DFT results

When LaPdSi in #187 is calculated with DFT (r2SCAN), the conventional cell volume (Z = 1) is 67.64 Å³.

We ran DFT (PBE) on KSrHfBiO6 in #216 and found that its cell volume V is 583.8 Å³ and its number of formula units Z is 4.

We ran DFT (PBE) on Hf4AlGa in #125 and found that its cell volume V is 242.8 Å³ and its number of formula units Z is 2.

We ran MACE-MPA-0 (machine-learned potential) on GeCdZn2O4 in #6 and found that its unit-cell volume (Z = 1) is 109.1 Å³.